compound, space group, method, remark, bulk over shear modulus, longitudinal sound speed [km/s], transverse sound speed [km/s], mean sound speed [km/s], Debye temperature [K], minimum lattice thermal conductivity [W/(m K)]
SrAg2F8, I-4, DFT-r2SCAN, -, 3.42, 3.11, 1.42, 1.61, 197, 0.56
MoMnGaN, P-3m1, DFT-r2SCAN, "metallic, and in good metals electrons carry most of the heat", 2.33, 5.61, 2.93, 3.28, 424, 1.2
Sc6GeAs2S3, C2/m, DFT-r2SCAN, "metallic, and in good metals electrons carry most of the heat", 1.45, 6.50, 3.90, 4.31, 479, 1.1
LiNdTiO4, P4/nmm, DFT-r2SCAN, -, 2.14, 6.47, 3.47, 3.88, 505, 1.4
MnAl2Se2S2, C2, DFT-r2SCAN, -, 1.86, 4.67, 2.61, 2.91, 302, 0.67
Zr2Ni4AlSi3, P-4m2, DFT-r2SCAN, "metallic, and in good metals electrons carry most of the heat", 2.38, 6.62, 3.43, 3.84, 477, 1.3
CoPt6Al, P4/mmm, DFT-r2SCAN, "metallic, and in good metals electrons carry most of the heat", 2.73, 4.53, 2.25, 2.52, 307, 0.84
NiMn3Cr2(PO4)6, P1, r2SCAN+U, -, 2.93, 7.84, 3.80, 4.27, 562, 1.7
V3MoCr2, P4/mmm, DFT-r2SCAN, "metallic, and in good metals electrons carry most of the heat", 2.27, 5.75, 3.03, 3.39, 425, 1.2
C5H7N3O2, P-1, r2SCAN+rVV10, -, 2.04, 4.19, 2.28, 2.55, 369, 1.2
C12H13O9Rb, P-1, r2SCAN+rVV10, -, 1.80, 4.56, 2.58, 2.87, 409, 1.2
Sm2Mn3Cu9P7, P-6, DFT-r2SCAN, "metallic, and in good metals electrons carry most of the heat", 1.98, 5.33, 2.93, 3.27, 400, 1.1
Ca3(BO3)2, P-1, DFT-r2SCAN, -, 1.99, 7.01, 3.85, 4.29, 564, 1.6
Y2MgNi4Ge3, P-4m2, DFT-r2SCAN, "metallic, and in good metals electrons carry most of the heat", 2.59, 5.20, 2.63, 2.95, 347, 0.91
MgCr3(SO4)6, R3, r2SCAN+U, -, 1.31, 6.15, 3.78, 4.17, 535, 1.4
HfCoGa, P-62m, DFT-r2SCAN, "metallic, and in good metals electrons carry most of the heat", 1.96, 4.82, 2.66, 2.96, 357, 0.92